Calculated properties

Formula & Space group & Method & Result \\
\hline
potassium cobalt hafnium sulfide (KCoHfS$_3$) & P2$_1$/m & r2SCAN & conduction-band density-of-states effective mass 0.94 m_e; N$_c$ at 300 K 2.3e+19 cm⁻³; splitting between the lowest CB and the next like-spin CB 0.30 eV; effective mass of a hole (m*$_h$) 4.3 m_e; m$_h$* (DOS) 8.3 m_e; valence band effective density of states N$_v$ at 300 K 6e+20 cm⁻³ \\
rubidium samarium protactinium telluride (Rb$_2$Sm$_2$PaTe$_6$) & C2/m & r2SCAN+rVV10 & conduction-band density-of-states effective mass 2.2 m_e; N$_c$ at 300 K 8.2e+19 cm⁻³; splitting between the lowest CB and the next like-spin CB 0.00 eV; E$_{CBM}$(opposite spin) − E$_{CBM}$ 0.09 eV; m$_h$* (DOS) 15 m_e; valence band effective density of states N$_v$ at 300 K 1.4e+21 cm⁻³ \\
BaSrCe2O6 & P21/m & r2SCAN & conduction-band density-of-states effective mass 43 m_e; N$_c$ at 300 K 7.2e+21 cm⁻³; energy distance from the lowest conduction band to the next 0.00 eV; effective mass of a hole (m*$_h$) 2.6 m_e; m$_h$* (DOS) 3.9 m_e; valence band effective density of states N$_v$ at 300 K 1.9e+20 cm⁻³ \\
ordered Rb$_{0.5}$K$_{0.5}$PbAs & P3m1 & r2SCAN+rVV10 & conduction-band density-of-states effective mass 0.29 m_e; N$_c$ at 300 K 3.8e+18 cm⁻³; energy distance from the lowest conduction band to the next 0.28 eV; effective mass of a hole (m*$_h$) 0.44 m_e; m$_h$* (DOS) 1.5 m_e; valence band effective density of states N$_v$ at 300 K 4.4e+19 cm⁻³ \\